Compound	Symmetry	Method	Volume of the unit cell (hexagonal axes, 30 atoms) [Å³]
In$_{4}$AlSb$_{5}$	No. 160	vdW-DF	1124